{"compound": "Sc3Sb5O12", "space_group": "No. 217", "method": "a learned potential, on slabs that it relaxed and DFT didn't", "equilibrium crystal shape (ECS) flatness (slabs relaxed by ML potential, not DFT)": 1, "elongation of the equilibrium crystal shape from slabs relaxed with a machine-learned potential rather than DFT": 1}